First-principles data

DFT (r2SCAN) predicts that B₇FO₁₃Zn₃ [R3c, rhombohedral] (absolute temperature 600 K) has an ω at 50% κ_ph accumulation (100 nm grains) of 83 1/cm and an ω at 90% κ_ph accumulation (100 nm grains) of 630 1/cm.